{"compound": "Y3Cu2Ga9", "space_group": "Immm", "method": "r²SCAN", "formation energy [eV/atom]": -0.54}
{"compound": "RbNi(CO3)2", "space_group": "C2/c", "method": "r2SCAN+U", "formation energy [eV/atom]": -1.49}
{"compound": "CuNiSnSe4", "space_group": "Imma", "method": "GGA-PBEsol", "formation energy [eV/atom]": -0.28}
{"compound": "BaPb2O3", "space_group": "Imma", "method": "LAK", "remark": "doubtful: it includes the strain energy of another functional's geometry", "formation energy [eV/atom]": -1.92}
{"compound": "Sr3CdPdO6", "space_group": "R-3c", "method": "r²SCAN", "formation energy [eV/atom]": -2.16}
{"compound": "CuGe2O5", "space_group": "P2/m", "method": "r²SCAN", "formation energy [eV/atom]": -1.53}
{"compound": "Ta7Li6", "space_group": "R-3m", "method": "GGA-PBEsol", "formation energy [eV/atom]": 0.46}
{"compound": "Sr6PtAu2", "space_group": "P2_1/c", "method": "r²SCAN", "formation energy [eV/atom]": -0.62}
{"compound": "RaV13O18", "space_group": "P1", "method": "r2SCAN+U", "formation energy [eV/atom]": -2.47}
{"compound": "SiBr4", "space_group": "P21/c", "method": "r2SCAN+rVV10", "formation energy [eV/atom]": -0.89}
{"compound": "CoPdGe2Si2", "space_group": "R-3m", "method": "GGA-PBEsol", "formation energy [eV/atom]": -0.34}
{"compound": "ZrTa2Si2", "space_group": "P4/mbm", "method": "HSE", "formation energy [eV/atom]": -0.76}
{"compound": "Ti3Mo2Ru5", "space_group": "P4/mmm", "method": "HSE", "remark": "doubtful: it includes the strain energy of another functional's geometry", "formation energy [eV/atom]": -0.48}
{"compound": "SmMn2Ge2", "space_group": "I4/mmm", "method": "r²SCAN", "formation energy [eV/atom]": -0.62}
{"compound": "Mg4Zn2STe5", "space_group": "P3m1", "method": "HSE", "formation energy [eV/atom]": -0.76}
{"compound": "TiFeSi", "space_group": "Pnma", "method": "r²SCAN", "formation energy [eV/atom]": -0.65}
{"compound": "YCoIrSi2", "space_group": "I-4m2", "method": "r²SCAN", "formation energy [eV/atom]": -0.97}
{"compound": "W3Zn2CdAl6", "space_group": "Fmmm", "method": "PET-OMAD-S (machine-learned potential)", "formation energy [eV/atom]": -0.02}
{"compound": "ordered Sn0.25Ge0.75", "space_group": "P-4m2", "method": "r²SCAN", "formation energy [eV/atom]": 0.05}
{"compound": "B4CN4", "space_group": "P3m1", "method": "r2SCAN+rVV10", "formation energy [eV/atom]": -1.18}
{"compound": "Ra2Ca2Sb2O", "space_group": "I4/mmm", "method": "r2SCAN+rVV10", "formation energy [eV/atom]": -1.82}
{"compound": "Ca(NH3)2Br2", "space_group": "C2/m", "method": "r2SCAN+rVV10", "formation energy [eV/atom]": -0.95}
{"compound": "ScHfN", "space_group": "P-6m2", "method": "PET-OMat-S (machine-learned potential)", "formation energy [eV/atom]": -1.26}
{"compound": "LaPd4Ga", "space_group": "Cmmm", "method": "GGA-PBEsol", "formation energy [eV/atom]": -0.80}